Calculated properties

Q: What does r2SCAN+rVV10 give for Sr3AsN (space group Pnma)?
A: The calculated lowest direct bandgap is 1.10 eV.

Task: estimate the r2SCAN result for Ta4N (space group P21/c).
Answer: ΔE_f -0.62 eV/atom

Q: What does r2SCAN give for Sr₃Ir₂Ga₃ (space group No. 63)?
A: The mean Sr Bader volume is 20.5 Å³, the mean Ir Bader volume is 30.6 Å³ and the mean Ga Bader volume is 24.1 Å³.

Q: What does r2SCAN+U shifted to the HSE06 gap give for Sr₂VO(AsO₄)₂ (space group No. 9)?
A: The n(0) is 1.84, the electronic part of the relative permittivity (ε_el) is 3.39, the real part of the complex refractive index at 589 nm is 1.87, the long-wavelength birefringence is 0.087, the Δn at 589 nm is 0.098 and the Abbe number is 38.